DFT results

HgAl2S4 in Fd-3m
functional: PBEsol-1/2
direct–fundamental bandgap difference ΔEg (PBEsol-1/2): 0.00 eV